{"formula": "Al₅CaZn₂", "sg": "Immm", "xc": "r²SCAN", "Ca 3d partial density of states at the Fermi level per eV per Ca atom": 0.20, "Zn 3d partial density of states at the Fermi level per eV per Zn atom": 0.012, "Al 3p partial density of states at the Fermi level per eV per Al atom": 0.16}